According to AMSET (on r2SCAN's bands), SrAu2S2 in I41/amd (light: 405, lifetime: 1, gap: HSE06, bands: semilocal) has a mobility of electrons in the cell of 24.2 cm²/(V s) and a mobility of holes in the cell of 12.9 cm²/(V s).